Simulation summary

PdPt2Te3Se3 (space group R3)
functional: PBEsol
longitudinal wave velocity of the polycrystalline aggregate: 3.525 km/s
polycrystalline transverse sound velocity: 1.929 km/s
Debye temperature from elastic constants: 229.4 K